Computed values

Ac2SnAt2 (space group R-3m); r2SCAN+SOC; valence-band spin-splitting energy: 0.00 meV; valence-band linear Rashba/Dresselhaus spin-splitting coefficient: 0.00 eV Å; spin splitting ΔCB: 0.00 meV; conduction-band spin-splitting coefficient α: 0.00 eV Å
BaAuIn2 (space group Cmcm); DFT-r2SCAN; CIELAB lightness: 79; color coordinate a*: -2; CIELAB yellow-blue coordinate b*: 2; chroma C*: 2
Lu2Si2O7 (space group P21/c); DFT-r2SCAN; rms displacement of O along the a axis at 298 K: 0.086 Å; RMS atomic displacement (O, b axis, 298 K): 0.085 Å; rms thermal displacement of O atoms parallel to c at 298 K: 0.087 Å
BaAu2GeSe2S2 (space group C2); r2SCAN and r2SCAN+rVV10; ion-clamped dielectric constant: 6.81; ε0 − ε∞: 5.36; refraction index: 2.61; birefringence: 0.313; reflectivity below the band gap: 0.199; αel: 32.8 Å³ per formula unit
Tl2ThCl6 (space group P21/c); r2SCAN+rVV10; Cl 3p orbital occupancy per atom: 5.4; occupied Cl 3p band centre relative to the VBM: -1.56 eV
Na5PuO4 (space group C2/m); DFT-r2SCAN; total magnetic moment per atom: 0.0 μ_B/atom
Ag5In (space group Amm2); DFT-r2SCAN; Vzz at the In nucleus: 2.32 ×10²¹ V/m²; In-site field-gradient asymmetry parameter: 0.65; In NQCC (absolute value): 43.3 MHz; highest ν_NQR(In): 6.97 MHz
TeSe2 (space group R-3m); r2SCAN+rVV10; enthalpy of formation: 0.0 eV atom⁻¹
FeTiO3 (space group Cc); HSE06, on the structure from r2SCAN+U, of the electrons alone, at long wavelengths; birefringence: 0.197; refraction index: 2.359 [experimental value: FeTiO3 (ilmenite, R-3): refractive index 2.7 (at 589 nm, in the basal plane)]
Nb8Ru (space group I4/mmm), (101) surface, 12.3 Å film; WC (remark: doubtful: it includes the strain energy of another functional's geometry); surface energy per unit area: 2.9 J/m²
K2InCuCl6 (space group Fm-3m); DFT-r2SCAN; enthalpy of formation: -1.6 eV atom⁻¹
TbPdSn (space group Pnma); DFT-r2SCAN; V/N: 22 Å³/atom
PtAsTe4 (space group C2/m); r2SCAN+rVV10; Vzz at the As nucleus: 3.59 ×10²¹ V/m²; As-site field-gradient asymmetry parameter: 0.33; As NQCC (absolute value): 27.0 MHz; highest ν_NQR(As): 13.7 MHz
NbVF6 (space group P-1); r2SCAN+U and HSE06; wavenumber of the most intense infrared band: 531 cm⁻¹; highest infrared intensity among the vibrational modes: 923 km/mol; total IR intensity: 2945 km/mol; largest ωLO among the polar modes: 652 cm⁻¹
Zn2TeSe (space group R3m), Li dopant on a Zn site; a hydrogen-like model (on r2SCAN+rVV10's band mass) (remark: a hydrogen-like estimate); deepest defect energy level (above the VBM or below the CBM, whichever is closer): 0.06 eV; dopant acceptor level above the VBM: 0.06 eV
Zr3RhAu2Al3 (space group P-62m); DFT-r2SCAN; average volume of zirconium atoms by Bader partitioning: 14.5 Å^3; average volume of rhodium atoms by Bader partitioning: 31.0 Å^3; average volume of gold atoms by Bader partitioning: 30.4 Å^3; average volume of aluminum atoms by Bader partitioning: 9.2 Å^3